Computed values

AuHS in Aem2, #39
functional: HSE06+D3(BJ)
cell volume (Z = 4): 208.7 Å³

BaNi3Ga2 in P6/mmm
functional: DFT-LDA
unit-cell volume (6 atoms): 93.46 Å³
volume per atom: 15.58 Å³

RbLiCu2Br4 in I222
functional: HSE
cell volume V: 501.2 Å³
number of formula units Z: 2

Ir₃Ti₄W in I4/mmm, #139
functional: GGA-PBEsol
unit cell volume: 235.2 Å³
number of atoms in the cell: 16

Cd₅N₈W₂Zn in P1, #1
functional: GGA-PBEsol
volume of the conventional unit cell: 233.6 Å³
number of formula units Z: 1

K₂Se₅ in C2/m, #12
functional: B1WC
unit-cell volume: 390.2 Å³
number of atoms in the cell: 14
volume per atom: 27.87 Å³

AlInN₃Sc in P3m1, #156
functional: LAK
unit-cell volume: 65.85 Å³
number of atoms in the cell: 6

Cu₂In₂OS₃ in Cm, #8
functional: HSE
volume of the conventional unit cell (16 atoms): 324.4 Å³

Pd2Pt2Cu in Cmcm
functional: HSE
conventional cell volume (Z = 4): 287.9 Å³

clinopyroxene FeMgO₆Si₂ in C2/c, #15
functional: r2SCAN+U
unit-cell volume (Z = 4): 421.2 Å³
volume per atom: 10.53 Å³

AlWN2 in P-6m2
functional: GGA-PBEsol
unit cell volume (12 atoms): 114.3 Å³

Au₂GeSiZn₄ in P6̄m2, #187
functional: HSE
unit cell volume: 138.3 Å³
number of formula units Z: 1

rock-salt CoO in Fm-3m
functional: r2SCANh
unit cell volume (Z = 4): 75.92 Å³

AlAs₃BGaInN in P1, #1
functional: r²SCAN
conventional cell volume: 144.9 Å³
number of atoms in the cell: 8
volume per atom: 18.11 Å³

Mn3GeO4 in Cm
functional: rev-vdW-DF2
unit-cell volume (16 atoms): 184.5 Å³
volume per atom: 11.53 Å³

Ba₃IrO₆ in P2₁/c, #14
functional: r2SCAN+rVV10
unit cell volume: 332.2 Å³
number of atoms in the cell: 20

ZnCd3S2Te2 in Fmm2
functional: GGA-PBEsol
unit cell volume (32 atoms): 882.3 Å³

Ca2NiRhSn4 in Amm2
functional: r²SCAN
volume of the unit cell: 351.0 Å³
number of formula units Z: 2

CoFe₅NiPt in P4/mmm, #123
functional: MACE-MPA-0 (machine-learned potential)
cell volume (Z = 1): 99.03 Å³
volume per atom: 12.38 Å³

ThSi in Pnma
functional: GGA-PBE
cell volume V: 194.3 Å³
number of formula units Z: 4
volume per atom: 24.29 Å³

C₃SiTaTi₅ in P3m1, #156
functional: r²SCAN
conventional cell volume (Z = 1): 135.2 Å³
volume per atom: 13.52 Å³

HfSi₄Ti₂W in Pmm2, #25
functional: HSE
unit cell volume (8 atoms): 123.0 Å³

AlC in R3̄m, #166
functional: r2SCAN+rVV10
unit cell volume (hexagonal axes, 60 atoms): 678.6 Å³

AuCuGa₂La in I4̄m2, #119
functional: vdW-DF3-opt2
unit cell volume (10 atoms): 195.5 Å³